Calculated properties

Ti4BC3 in No. 8
functional: RPA@r2SCAN
remark: doubtful: the cell and its end members may not have kept one structure
energy of mixing from TiB and TiC in the Cmcm structure: 340.4 meV/atom